Computed values

Ca3STe2 (P63/mmc) by PBEsol+D3(BJ) → mean atomic volume 27.3 Å³/atom